Computed values

1. Pt3Co2Fe [Cmmm]: r2SCAN with spin–orbit coupling spin-only magnetisation 1.23 T